Pt$_{14}$CuGa intermetallic (#38) / r2SCAN meta-GGA / energy above hull 52 meV/atom / cohesive energy 5.50 eV/atom / states at Fermi level 1.29 per eV per atom / unenhanced Sommerfeld coefficient 48.6 mJ/(mol K²) / density 19.76 g/cm³ / formation energy with spin-orbit coupling -0.104 eV/atom